First-principles data

HSE06 run on Ni₆Cu₂Zn (Fmmm) (remark: doubtful: the cell isn't fully relaxed) finished: volume of the unit cell = 427.3 Å³, number of formula units Z = 4, volume per atom = 11.87 Å³